DFT results

Task: estimate the r²SCAN+rVV10 result for rhombohedral WTe2 (R3m) (at 600 kelvin).
Answer: cubic anharmonicity of the forces at classical thermal amplitudes as a percentage of the harmonic term 19, percent of heat-carrying phonon scattering due to four-phonon processes 8 and wave-like tunneling share of κL in percent 0.00

Task: estimate the HSE06 result for a complex of titanium substituting for gallium and nitrogen substituting for oxygen (Ti(Ga)–N(O)) in beta-Ga2O3 (remark: N_O–Ti_Ga(+4) may not be converged).
Answer: metastable transition level ε(4+/3+) measured from the VBM 1.27 eV and metastable transition level ε(4+/3+) measured down from the CBM 2.91 eV

Q: What does HSE06 give for Rb2MoI2Br4 (C2/m)?
A: The computed smallest direct gap is 1.16 eV.

Task: estimate the r²SCAN+rVV10 result for orthorhombic Bi3Te (Pmm2).
Answer: electron occupation of the 5p subshell per tellurium atom 4.2 and occupied Te 5p band centre relative to EF -3.31 eV

Task: estimate the r2SCAN result for orthorhombic Al9Zn2La3 (Immm).
Answer: ε″ (interband, 3 eV) 17 and ε″ (interband, 5 eV) 7.0

Q: What does r2SCAN give for Ta3Ni4Si4 (Immm)?
A: The C11 is 358 GPa, the C12 is 182 GPa, the C13 is 153 GPa, the C22 is 327 GPa, the C23 is 134 GPa and the C33 is 434 GPa.

Q: What does HSE06 give for tetragonal InFeNaF6 (P4_2nm)?
A: The max. abs. magnetic moment per Fe atom (within atomic spheres) is 3.49 μB.

Q: What does HSE06 with r²SCAN's spin-orbit shift give for the 2D heterostructure PbO/WSe2?
A: The computed band gap Eg of the bottom layer is 1.72 eV and the computed band gap Eg of the top layer is 3.56 eV.

Task: estimate the r2SCAN result for orthorhombic Sn2RhCe (Cmcm).
Answer: g(EF) 0.50 per eV per atom

Task: estimate the HSE06 result for Mn13O16(PO4)2 (I4122).
Answer: maximum atomic magnetic moment μ_max 4.31 μB, Js 1.50 T and energy by which FM order is favored over the best competing order 10 meV per magnetic atom

Q: What does r²SCAN+rVV10 give for orthorhombic AlBa3Sb3 (Cmce)?
A: The modulus of rigidity (G) is 18 GPa and the Young modulus is 45 GPa.

Task: estimate the r2SCAN result for triclinic SnGa3In (P-1).
Answer: electron occupation of the 4p subshell per gallium atom 1.9, occupied Ga 4p band centre relative to EF -3.97 eV, electron occupation of the 5s subshell per tin atom 1.5, occupied Sn 5s band centre relative to EF -6.69 eV, electron occupation of the 5p subshell per tin atom 2.3 and occupied Sn 5p band centre relative to EF -3.05 eV

Q: What does r2SCAN give for Sn2Zn3O5 (R3m) (remark: without LO-TO splitting)?
A: The maximum zone-center phonon frequency (no LO-TO splitting) is 523 1/cm.

Task: estimate the r2SCAN result for trigonal Ce2O2S (P-3m1).
Answer: valence band edge splitting ΔEv between spin channels 2.83 eV and opposite-spin conduction band edge above the CBM 0.45 eV

Q: What does r²SCAN+rVV10 with HSE06 band edges give for the ZnF2(100) [P4_2/mnm]/ZnSe(110) [F-43m] heterojunction?
A: The valence band step from the substrate to the film is -3.76 eV and the conduction band step from the substrate to the film is 0.0543 eV.

Q: What does r2SCAN give for tetragonal NiBa2Te2F2 (P-4m2)?
A: The Ni quadrupolar coupling constant CQ (absolute value) is 17.4 MHz, the position of the highest-frequency peak in the nickel NQR spectrum is 8.70 MHz, the electric field gradient (EFG) Vzz at tellurium nuclei is -18.2 ×10²¹ V/m² and the EFG asymmetry (Te) is 0.74.